First-principles data

crystal; symmetry; method; result
C5H10Ag2N4S2; P2/c; r2SCAN+rVV10; "valence band DOS mass 9.0 mₑ; VB effective density of states at 300 K 6.7e+20 per cm³; splitting of the top two valence bands 0.00 eV"
monoclinic NiP2Se6; #5; r2SCAN+rVV10; "valence band DOS mass 1.3 mₑ; VB effective density of states at 300 K 3.9e+19 per cm³; splitting of the top two valence bands 0.03 eV"
monoclinic CdMn2Br6; #12; r2SCAN+U+rVV10; "valence band DOS mass 5.2 mₑ; VB effective density of states at 300 K 3e+20 per cm³; E(VB) − E(VB−1) in the spin channel of the valence-band maximum 0.01 eV"
triclinic ScPSe3S; #2; r2SCAN+rVV10; "valence band DOS mass 2.6 mₑ; VB effective density of states at 300 K 1.1e+20 per cm³; splitting of the top two valence bands 0.00 eV"
triclinic C4H14Br4N2Pb; #2; r2SCAN+rVV10; "valence band DOS mass 0.58 mₑ; VB effective density of states at 300 K 1.1e+19 per cm³; splitting of the top two valence bands 0.73 eV"
C5H13KN2O9P2; P-1; r2SCAN+rVV10; "valence band DOS mass 8.6 mₑ; VB effective density of states at 300 K 6.3e+20 per cm³; splitting of the top two valence bands 0.06 eV"
monoclinic ZrIBr; #11; r2SCAN+rVV10; "valence band DOS mass 1.3 mₑ; VB effective density of states at 300 K 3.9e+19 per cm³; splitting of the top two valence bands 0.54 eV"
monoclinic SrBi2O4; #12; r2SCAN+rVV10; "valence band DOS mass 4.6 mₑ; VB effective density of states at 300 K 2.5e+20 per cm³; splitting of the top two valence bands 0.16 eV"